Simulation summary

When cubic HfFe₂ (Fd3̄m) is calculated with r2SCAN, the cell volume V (Z = 8) is 347.8 Å³. We ran r²SCAN+U on monoclinic LiCo₂P₅O₁₅ (Pc) and found that its cell volume is 549.7 Å³ and its number of atoms in the cell is 46. We ran r²SCAN+U on LiCuO2 (P21/c) and found that its unit cell volume (Z = 8) is 290.2 Å³ and its volume per atom is 9.070 Å³. We ran PET-MAD-S 1.6 (machine-learned potential) on ε-TaN (P6̄2m) and found that its unit cell volume (Z = 3) is 68.71 Å³. When rhombohedral YScZn₂P₂O₂ (R3m) is calculated with HSE06, the unit cell volume (hexagonal axes) is 374.9 Å³ and the number of atoms in the cell is 24. We ran r²SCAN+D4 on hexagonal GeH (P6₃mc) and found that its unit-cell volume (8 atoms) is 137.8 Å³ and its volume per atom is 17.23 Å³. We ran PBEsol on GaAlO3 (R3c) and found that its volume of the conventional unit cell (hexagonal axes) is 273.4 Å³, its number of atoms in the cell is 30 and its volume per atom is 9.114 Å³. When InAlBP3 (Cm) is calculated with r2SCAN, the unit cell volume is 224.0 Å³ and the number of atoms in the cell is 12. We ran SevenNet-l3i5 (machine-learned potential) on hexagonal ScRhGe (P6̄2m) and found that its cell volume is 150.7 Å³, its number of atoms in the cell is 9 and its volume per atom is 16.75 Å³. We ran GFN1-xTB (tight binding) on SiC (R-3m) and found that its conventional cell volume (hexagonal axes) is 139.9 Å³ and its number of atoms in the cell is 12. When rhombohedral SiP₂O₇ (R3̄) is calculated with r2SCAN, the cell volume V (hexagonal axes) is 348.0 Å³ and the number of formula units Z is 3. We ran PET-OMat-S (machine-learned potential) on Hf4PdIn (P2/m) and found that its unit cell volume is 125.9 Å³ and its number of formula units Z is 1. When orthorhombic CsCr₃TaO₉ (Pmn2₁) is calculated with PBE+U, the volume of the conventional unit cell is 369.0 Å³ and the number of atoms in the cell is 28. We ran PET-OMAD-S (machine-learned potential) on monoclinic WMo₂TaO₈ (P2/m) and found that its volume of the conventional unit cell is 133.1 Å³, its number of atoms in the cell is 12 and its volume per atom is 11.09 Å³. We ran r²SCAN+rVV10 on BaCa2LaTe4 (P2/m) and found that its unit cell volume is 278.0 Å³ and its number of formula units Z is 1. We ran r2SCAN on monoclinic Li₂MoOF₅ (Cm) and found that its unit cell volume (Z = 2) is 189.8 Å³. We ran r2SCAN on La2PH2I (P-3m1) and found that its unit cell volume is 129.8 Å³ and its number of formula units Z is 1. When hcp Ru (P63/mmc) is calculated with PBEsol, the unit cell volume is 26.63 Å³, the number of atoms in the cell is 2 and the volume per atom is 13.32 Å³. We ran PBEsol on monoclinic CsCdInBr₂Cl₄ (C2) and found that its unit cell volume (18 atoms) is 622.4 Å³. When Nb2VCN2 (I4mm) is calculated with PBEsol, the volume of the unit cell is 121.2 Å³, the number of formula units Z is 2 and the volume per atom is 10.10 Å³. We ran HSE06 on hexagonal YHfNi₄Ga₂ (P6̄m2) and found that its unit-cell volume is 121.4 Å³, its number of formula units Z is 1 and its volume per atom is 15.18 Å³. We ran PET-MAD-S 1.6 (machine-learned potential) on tetragonal ordered Cd₀.₅Hg₀.₅Se (I4̄2d) and found that its conventional cell volume (16 atoms) is 469.2 Å³. When monoclinic InGa₄AlNP₅ (Cm) is calculated with LDA, the volume of the conventional unit cell is 453.5 Å³, the number of formula units Z is 2 and the volume per atom is 18.90 Å³. We ran LDA on Heusler TiNi₂Ga and found that its unit cell volume (16 atoms) is 190.7 Å³.